First-principles data

Within SevenNet-l3i5 (machine-learned potential), InSb2O4Br (P4/mmm) is found to have a unit cell volume of 131.6 Å³, a number of formula units Z of 1 and a volume per atom of 16.45 Å³.

InSn3 (I4/mmm) was studied in DFT-r2SCAN (remark: doubtful: it relaxed to a cell whose proportions differ from the given one's by over 8%), where its unit cell volume equals 213.8 Å³, its number of atoms in the cell equals 8 and its volume per atom equals 26.72 Å³.

Within DFT-r2SCAN, beta-Na3SbS4 is found to have a volume of the conventional unit cell of 369.6 Å³, a number of formula units Z of 2 and a volume per atom of 23.10 Å³.

OsSrRb2O6 (Fm-3m) was studied in DFT-r2SCAN, where its volume of the unit cell equals 647.8 Å³ and its number of atoms in the cell equals 40.

Within DFT-HSE06, PbRa2F6 (Imm2) is found to have a unit cell volume of 369.5 Å³, a number of formula units Z of 2 and a volume per atom of 20.53 Å³.

Within DFT-PBEsol, Sn5C3Si2 (Cm) is found to have a volume of the unit cell (Z = 2) of 398.3 Å³ and a volume per atom of 19.91 Å³.

Cs2CuAuBr6 (I4/mmm) was studied in HSEsol, where its volume of the conventional unit cell (Z = 2) equals 630.0 Å³ and its volume per atom equals 31.50 Å³.

Within SevenNet-0 (machine-learned potential), ZnCdMgO3 (P3m1) is found to have a unit cell volume (Z = 2) of 165.6 Å³.

PbCdSn2Se4 (P2/m) was studied in DFT-PBEsol, where its conventional cell volume equals 207.2 Å³, its number of formula units Z equals 1 and its volume per atom equals 25.90 Å³.

Cu3Au-type Ir3V was studied in CHGNet 0.3.0 (machine-learned potential), where its unit cell volume (4 atoms) equals 56.33 Å³.

CdGe2O2Br2 (C2/m) was studied in r2SCAN+rVV10, where its cell volume equals 288.3 Å³ and its number of atoms in the cell equals 14.

Within r2SCAN+D4, AuSbTe (C2/m) is found to have a unit cell volume of 311.9 Å³ and a number of formula units Z of 4.

Zn3P2O8 (C2) was studied in DFT-HSE06, where its unit cell volume (26 atoms) equals 347.6 Å³.

PtOs2W2 (Cmcm) was studied in DFT-r2SCAN, where its cell volume (20 atoms) equals 298.4 Å³ and its volume per atom equals 14.92 Å³.

BaPd2Bi2 (P4/mmm) was studied in DFT-r2SCAN, where its volume of the conventional unit cell (Z = 1) equals 139.0 Å³.

Within PET-MAD-S 1.6 (machine-learned potential), Na5AuBr4 (C2/m) is found to have a unit cell volume (20 atoms) of 526.9 Å³ and a volume per atom of 26.34 Å³.

Within r2SCAN+rVV10, RePbO4I (P3m1) is found to have a cell volume V (Z = 1) of 134.3 Å³ and a volume per atom of 19.18 Å³.

Zn6Cu6Hf (Immm) was studied in DFT-r2SCAN, where its unit cell volume equals 346.6 Å³, its number of atoms in the cell equals 26 and its volume per atom equals 13.33 Å³.

IF5 (Cmc2_1) was studied in HSE06+D3(BJ), where its unit-cell volume (24 atoms) equals 406.0 Å³.

Within r2SCAN+SOC, NbVP2 (P-3m1) is found to have a cell volume V (4 atoms) of 58.74 Å³.

Within DFT-r2SCAN, Ti8Sb (I4/mmm) is found to have a unit cell volume of 317.0 Å³ and a number of formula units Z of 2.

Zn4HgSe3Te2 (R3m) was studied in SevenNet-l3i5 (machine-learned potential), where its unit cell volume (hexagonal axes, 30 atoms) equals 818.1 Å³.

In3As2Sb (I-4m2) was studied in DFT-r2SCAN, where its cell volume (12 atoms) equals 368.1 Å³.

Within PBE+D3(BJ), hexagonal GaS is found to have a unit cell volume (Z = 4) of 172.5 Å³.

Within PET-OMat-S (machine-learned potential), rock-salt YbS (Fm-3m) is found to have a volume of the conventional unit cell (Z = 4) of 157.3 Å³.

RbLi3BeO3 (Cmcm) was studied in DFT-PBE, where its cell volume V equals 345.3 Å³ and its number of formula units Z equals 4.

Within DFT-PBEsol, ZrUCsTe5 (Pmma) is found to have a volume of the conventional unit cell of 529.2 Å³ and a number of formula units Z of 2.

Na3VOS3 (Cmc21) was studied in DFT-PBE, where its unit cell volume equals 697.0 Å³ and its number of formula units Z equals 4.

In6SnTe10 (R-3m) was studied in rVV10, where its unit cell volume (hexagonal axes) equals 1658 Å³ and its number of formula units Z equals 3.

Ta5Au (Cmmm) was studied in DFT-PBEsol, where its cell volume V (12 atoms) equals 208.7 Å³ and its volume per atom equals 17.39 Å³.

Zr4RuRh (P4/mmm) was studied in revTPSS, where its cell volume (Z = 1) equals 112.6 Å³.

Within CHGNet 0.3.0 (machine-learned potential), Al6P5As (P3m1) is found to have a unit cell volume (Z = 1) of 255.2 Å³.